Q: What does r2SCAN+rVV10 with HSE06 band edges give for a tin atom occupying an arsenic lattice site in SbAsSe$_{3}$ (space group Pnma) (remark: further charges may be stable)?
A: The zero-phonon line for hole capture in charge state -1 is 0.69 eV, the lattice reorganization energy λ (h⁺ capture, initial q = -1) is 0.19 eV, the mean phonon energy E$_{ph}$ for capture of a hole by the -1 charge state is 17 meV, the Huang–Rhys factor S (lower bound, hole capture, q = -1) is 11.1, the classical activation barrier to radiationless hole capture at a centre of charge -1 is 0.34 eV and the PL peak position for radiative hole capture by the -1 charge state is 0.50 eV.